Calculated properties

cubic NbMnNiAl [F-43m] | DFT-PBEsol | conventional cell volume 207.7 Å³ | number of formula units Z 4
hexagonal YAuSn [P6_3mc] | SevenNet-l3i5 (machine-learned potential) | conventional cell volume (6 atoms) 144.1 Å³
tetragonal SrPdPb3 [I4mm] | hybrid DFT (HSE06) | conventional cell volume 291.9 Å³ | number of atoms in the cell 10
cubic PtS (platinum(II) sulfide) [Fm-3m] | PET-OMat-S (machine-learned potential) | conventional cell volume (Z = 4) 129.3 Å³ | volume per atom 16.17 Å³
Fe3Ge [Pm-3m] | DFT-PBEsol | conventional cell volume (Z = 1) 46.54 Å³
tetragonal ordered Sc0.5In0.5N [P4/mmm] | PET-MAD-S 1.6 (machine-learned potential) | conventional cell volume 47.93 Å³ | number of atoms in the cell 4
hexagonal Ca2Os3Zn [P6_3/mmc] | DFT (LDA) | conventional cell volume 204.7 Å³ | number of formula units Z 2 | volume per atom 17.06 Å³
tetragonal V2Se [P4/nmm] | vdW-DF3-opt1 | conventional cell volume (6 atoms) 93.10 Å³ | volume per atom 15.52 Å³
hexagonal ZrMn6AlSn5 [P-6m2] | DFT (r2SCAN) | conventional cell volume 235.4 Å³ | number of formula units Z 1 | volume per atom 18.11 Å³
TlYS2 [R-3m] | DFT (r2SCAN) | conventional cell volume (hexagonal axes, Z = 3) 314.8 Å³
hexagonal Hf2S (dihafnium sulfide) [P6_3/mmc] | optB86b-vdW | conventional cell volume 115.0 Å³ | number of atoms in the cell 6
orthorhombic Cu2MnSnS4 (copper manganese tin sulfide) [Fmm2] | DFT (r2SCAN) | conventional cell volume (32 atoms) 649.8 Å³